First-principles data

Task: estimate the HSE result for a neutral vacant Cl site (Va_Cl) in tetragonal Cs2BrClF2 (I4mm, #107) (calculated in a cell of 30 atoms) (remark: doubtful).
Answer: computed largest Eg near the Fermi energy 2.678 eV

Q: What does HSE06 with spin-orbit coupling where it matters, at 300 K give for AgMgGaSe3 (Cm)?
A: The HSE06 electron DOS mass is 0.17 m_e.

Task: estimate the r2SCAN+rVV10 result for Cu2ZnSI2 (Cmc21).
Answer: Cu-site Vzz -4.12 ×10²¹ V/m², EFG asymmetry parameter η at the Cu site 0.08, unsigned quadrupole coupling constant (QCC) of Cu 21.9 MHz, highest NQR transition frequency for Cu 11.0 MHz, Zn-site Vzz -8.24 ×10²¹ V/m² and EFG asymmetry parameter η at the Zn site 0.48

Q: What does r2SCAN + SOC give for tetragonal BaAl2Te4 (I4/m, #87)?
A: The valence-band ΔSO is 0.85 eV, the SOC-induced valence-band spin splitting is 0.00 meV, the α (VB spin splitting) is 0.00 eV Å, the SOC-induced conduction-band spin splitting is 0.00 meV and the conduction band spin splitting parameter αc is 0.00 eV Å.